First-principles data

VSbO2Br (space group P21/m) by r2SCAN+U -> electron mass (along b) 0.72 m_e, electron mass (at 15° from [10−1]) 1.1 m_e, electron mass (along [101]) 3.6 m_e
InCuS2 (space group Pna21) by r2SCAN+SOC -> valence spin splitting 0.00 meV, conduction spin splitting 0.00 meV, conduction spin splitting coefficient α 0.06 eV Å
LaZnSi (space group P4/nmm), on the lattice of LaZnAl by optB88-vdW -> density of states within about 0.2 eV of the Fermi level 0.927 states/eV per atom
Ag2GeSeS2 (space group Cmc21) by r2SCAN+SOC (remark: The undoped crystal's own electrons and holes change the coefficient by 10 μV/K or more up to 10¹⁹ per cm³ at 900 K, and the second set's often at heavier doping and lower temperature too. Those values hang on the gap, and on giving electrons and holes the same relaxation time. r2SCAN usually makes a gap too narrow. HSE06 gives these bands a gap of 1.45 eV) -> undoped Seebeck coefficient (a, 600 K) -427 μV/K, undoped Seebeck coefficient (a, 900 K) -311 μV/K, undoped Seebeck coefficient (b, 600 K) -489 μV/K, undoped Seebeck coefficient (b, 900 K) -330 μV/K, undoped Seebeck coefficient (c, 600 K) -514 μV/K, undoped Seebeck coefficient (c, 900 K) -340 μV/K
Sr2GaSi3 (space group Pmm2) by r2SCAN meta-GGA -> wavelength (dip in reflectance) 610 nm, reflectance (dip in reflectance) 24 %
WIn3Sc3O12 (space group R3) by G0W0+BSE -> binding energy of the lowest direct exciton 0.893 eV, energy of the lowest bright exciton 4.377 eV, refractive index at 589 nm with excitons 2.283
GaNbTi (space group P63/mmc) by r2SCAN meta-GGA -> volume 16.2 Å³/atom
C24H28N2 (space group P-1) by r2SCAN+rVV10 -> electron density of states mass 2.4 m_e, effective density of conduction states at 300 K 9.3e+19 per cm³, distance to the next conduction band 1.44 eV, hole mass 3.4 m_e, hole density of states mass 5.2 m_e, effective density of valence states at 300 K 2.9e+20 per cm³
IrSe2F (space group C2/m) by r2SCAN meta-GGA -> shear modulus 37.8 GPa, Young's modulus 97.8 GPa, Poisson ratio 0.29, density 8.16 g/cm³, hydrostatic bulk modulus 78.2 GPa, universal anisotropy index 1.7
NbRh3Ga2 (space group P4/mmm) by DFT (PBEsol) -> lowest optical phonon at the zone centre (negative if imaginary) 96.34 cm⁻¹
Zn5CdSe2Te4 (space group P3m1) by DFT (PBEsol) -> hole mass (harmonic mean over directions) 0.227 m_e
zinc-blende AlSb(111)B/rhombohedral NiTiO3(0001) by r2SCAN+rVV10 -> work of separation 1.69 J/m², shortest distance across 1.79 Å, interface dipole 0.92 eV
GaAgSTe (space group I212121) by DFT (PBEsol) -> energy of formation -0.34 eV/atom
cation-ordered rock-salt NbLi3O4, magnesium substitutional on lithium by r2SCAN with HSE06 band edges (remark: further charges may be stable) -> transition level above valence band (+1/0) 4.32 eV, transition level below conduction band (+1/0) 1.20 eV
amorphous 53HfO2-35BaO-12ZrO2 (mol%) by r2SCAN+rVV10 (remark: a learned potential made the glass) -> harmonic heat capacity (100 K) 0.144 J/(g K), harmonic heat capacity (150 K) 0.199 J/(g K), harmonic heat capacity (200 K) 0.241 J/(g K), harmonic heat capacity (250 K) 0.271 J/(g K), harmonic heat capacity (300 K) 0.293 J/(g K), harmonic heat capacity (400 K) 0.320 J/(g K)
Li2CsP (space group Pmmn) by r2SCAN+rVV10 -> energy of formation -0.67 eV/atom
Hg2BiKF8 (space group Pmmm) by r2SCAN meta-GGA -> electrons per atom (filled shells, Hg 5d) 9.9, band centre from the valence band top (filled shells, Hg 5d) -3.77 eV, electrons per atom (filled shells, F 2p) 5.7, band centre from the valence band top (filled shells, F 2p) -2.33 eV
olivine-type Ca2SiSe4(1 0 0) slab by r2SCAN+rVV10 -> surface ionization energy 5.74 eV
MnFeO4B (space group Pnma) by r2SCAN+U -> nearest neighbours (B–O) 1.35 Å, nearest neighbours (Fe–O) 2.01 Å, nearest neighbours (Mn–O) 2.08 Å
NiCuZn5 (space group P4/mmm) by r2SCAN meta-GGA -> shear modulus 28.1 GPa, Young's modulus 77.7 GPa, Poisson ratio 0.38, density 7.73 g/cm³, hydrostatic bulk modulus 111 GPa, universal anisotropy index 6.8
1T-SnS2, on the r2SCAN+rVV10 structure by DD-r2SCANH with spin-orbit coupling -> theoretical least direct gap 3.06 eV; vs measured: smallest direct gap 2.88 eV (CdI2 type (C6), direct transition, optical absorption)
Al4CdAs4S (space group R3m), +1% biaxial strain in the (10-10) plane by r2SCAN meta-GGA -> lowest optical phonon at the zone centre (negative if imaginary) 42.37 cm⁻¹
Lu2CuS2O14Te2(0 1 0) slab (space group P-1), outermost layer O, subsurface 2 O by r2SCAN meta-GGA -> moment within spheres of topmost atoms (Cu) 0.69 μB
La2Ir4InAs3 (space group P-4m2) by r2SCAN meta-GGA -> states at the Fermi level per eV per atom of its element (La 5d) 0.60, states at the Fermi level per eV per atom of its element (La 4f) 0.095, states at the Fermi level per eV per atom of its element (Ir 5d) 0.44, states at the Fermi level per eV per atom of its element (In 5s) 0.12, states at the Fermi level per eV per atom of its element (In 5p) 0.39, states at the Fermi level per eV per atom of its element (As 4s) 0.037
Pd2Y2O5 (space group P42/m) by r2SCAN meta-GGA -> static permittivity 17.4
a-SiO2/mostly crystalline HfO2 interface with a 50/50 Lu/Yb mixed-oxide layer by r2SCAN meta-GGA (remark: a learned potential made the glass) -> threshold shift -0.288 V, added thickness 2.426 Å, energy per cation from its crystalline oxide 0.144 eV
trigonal Co2AlSi2(01-11)/monoclinic MoO2(10-1) by r2SCAN+rVV10 -> work of separation 1.78 J/m², shortest distance across 1.66 Å, contact potential -0.145 eV
Mo4Al3Pt (space group Cmm2) by r2SCAN meta-GGA -> density of states within about 0.2 eV of the Fermi level 0.605 states/eV per atom
Os6Nd4O19 (space group I23) by HSE06 hybrid DFT (remark: 4f moments left out) -> sizes of the largest moments within atomic spheres (Os) 0.72 μB
CuC10N2H6I4Br2 (space group P-1) by r2SCAN+rVV10 -> electron density of states mass 5.5 m_e, effective density of conduction states at 300 K 3.2e+20 per cm³, distance to the next conduction band of its spin 1.64 eV, distance to the conduction bottom of the other spin 1.69 eV, hole mass 7.4 m_e, hole density of states mass 6.0 m_e
transjordanite (Ni2P) by r2SCAN meta-GGA -> highest phonon frequency 465 cm-1, mean phonon frequency 222 cm-1, Debye temperature of the mean phonon frequency 425 K, widest phonon gap 44 cm-1, zero point energy 41.2 meV/atom, isochoric specific heat at 298 K 0.451 J/(g K)
GaY3S6 (space group Cmc21), electrons by r2SCAN+SOC -> Seebeck coefficient at 300 K (doping 1e+18 per cm³) -594 μV/K, Seebeck coefficient at 300 K (doping 1e+19 per cm³) -397 μV/K, Seebeck coefficient at 300 K (doping 1e+20 per cm³) -209 μV/K, Seebeck coefficient at 300 K (doping 1e+21 per cm³) -65 μV/K